Simulation summary

With r2SCAN, we obtain for monoclinic ordered In1.5Ga3.5Sn (P2/m, monoclinic) an EFG Vzz (Sn) of -3.70 ×10²¹ V/m² and an asymmetry parameter of the electric field gradient at Sn of 0.37. Calculations on rhombohedral K2Pd3PtSe6 (R-3m, rhombohedral) with r2SCAN+rVV10 yield an E_f of -0.70 eV per atom. With r2SCAN+rVV10 shifted to the HSE06 gap, we obtain for hexagonal CsSb4O6Br (P6/mmm, hexagonal) a n(E ⊥ c) at 589 nm of 2.09 and a refractive index nc at 589 nm of 1.92. With r2SCAN+SOC, we obtain for electrons in SrGa2As2 (P2/m) (remark: The undoped crystal's own electrons and holes change the coefficient by 10 μV/K or more up to 10¹⁸ per cm³ at 900 K, and the second set's often at heavier doping and lower temperature too. Those values hang on the gap, and on giving electrons and holes the same relaxation time. r2SCAN usually makes a gap too narrow. HSE06 gives these bands a gap of 0.83 eV) a S (300 K, doping 1e+18 cm⁻³) of -263 uV/K, a S (300 K, doping 1e+19 cm⁻³) of -108 uV/K, a S (300 K, doping 1e+20 cm⁻³) of -83 uV/K and a S (300 K, doping 1e+21 cm⁻³) of -46 uV/K. With r2SCAN, we obtain for tetragonal CaHf2Ir3 (P4/mmm, tetragonal) an ε2^inter(3 eV) of 9.8 and an ε2^inter(5 eV) of 13. With r2SCAN+rVV10, we obtain for cubic La6CBi2N (Fm-3m, cubic) a free-carrier plasma energy without interband screening of 4.49 eV, a lowest plasmon energy ħω_pl of 10.69 eV, a solar-weighted absorptance of an optically thick sample of 51 %, a T_vis of a 10 nm film of 58 % and an average interband contribution to Im(ε) in the 800–2500 nm range of 19. Calculations on hexagonal Ir2Si3 (P63/mmc, hexagonal) with r2SCAN yield a 5d-projected electron count per Ir site in the occupied bands of 8.1, an EF-referenced center of mass of the occupied Ir 5d partial DOS of -3.69 eV, a 3p-projected electron count per Si site in the occupied bands of 2.6 and an EF-referenced center of mass of the occupied Si 3p partial DOS of -4.63 eV. Calculations on tetragonal ordered PbZr0.5Ti0.5N2 (P4mm, tetragonal) (in the unit cell of Ba2ZrTiN4) with PBEsol yield a hole effective mass (harmonic mean over directions) of 0.271 m0. Calculations on trigonal CaAl2Ge2 (P-3m1, trigonal) with r2SCAN yield a shear modulus of 48.1 GPa, an elastic modulus (E) of 115 GPa, a transverse contraction ratio of 0.20, a calculated density of 3.69 g/cm3, a hydrostatic bulk modulus of 63.4 GPa and a universal anisotropic index of 0.24. With r2SCAN+rVV10 and r2SCAN, we obtain for Janus SnSeS (P3m1) a max. longitudinal piezo coefficient e of 0.16 C/m², a maximum longitudinal piezoelectric coefficient d33* of 3.6 pC/N, a max. shear d coefficient of 6.8 pC/N, an unsigned hydrostatic piezo coefficient dh of 2.2 pC/N, a longitudinal g_max of 43.7 mV m/N and a highest thickness coupling coefficient k_t² of 0.3 %. Calculations on migration of the oxygen interstitial in cubic Y2Mn2O7 (Fd-3m, cubic) (path: the easiest) with r2SCAN+U on a learned potential's paths yield a migration energy of 1.01 eV. With r2SCAN, we obtain for Ca2ScHfP4 (P2/m) an EFG Vzz (Sc) of 0.38 ×10²¹ V/m², an asymmetry parameter of the electric field gradient at Sc of 0.95, a magnitude of CQ(Sc) of 2.00 MHz, a highest Sc NQR frequency of 0.388 MHz, an EFG Vzz (Hf) of -3.08 ×10²¹ V/m² and an asymmetry parameter of the electric field gradient at Hf of 0.73. With r2SCAN, we obtain for the (010) facet of monoclinic Mn3Pd7 (C2/m, monoclinic) (Mn3Pd7-terminated, with Mn3Pd7 beneath) a work function of 4.56 eV. Calculations on tetragonal Co3Al4 (I4/mmm, tetragonal) ((001) in-plane biaxial strain of -0.75%) with HSE06 yield a density of states N(E) averaged over approximately EF ± 0.2 eV of 0.162 states/eV per atom, a spin polarization around the Fermi energy of 32.26 % and a largest single-site spin moment (m_max) of 1.646 μ_B. Calculations on tetragonal K2TlCu2Cl7 (I4/mmm, tetragonal) with r2SCAN+rVV10 yield a shortest Cu–Cl distance of 2.39 Å, a shortest K–Cl distance of 3.09 Å and a shortest Tl–Cl distance of 3.35 Å. With PBEsol, we obtain for triclinic K2MgZrSe3S (P1, triclinic) a hole effective mass (harmonic mean over directions) of 0.565 m0 and an energy relative to the Pm ordering of 4.392 meV per atom.